Simulation summary

TlBa2TeO6 [Fm-3m] was studied in r²SCAN, where its unit cell volume (40 atoms) equals 629.2 Å³ and its volume per atom equals 15.73 Å³.
BeCdSn2P4 [I-4] was studied in HSE, where its unit cell volume (16 atoms) equals 358.9 Å³.
PtN2O2 [R-3m] was studied in rVV10 (remark: doubtful: it relaxed to a cell whose proportions differ from the given one's by over 8%), where its unit cell volume (hexagonal axes) equals 206.4 Å³ and its number of formula units Z equals 3.
the praseodymium aluminum silicide PrAlSi [I4₁md] was studied in rev-vdW-DF2, where its unit cell volume equals 262.1 Å³ and its number of formula units Z equals 4.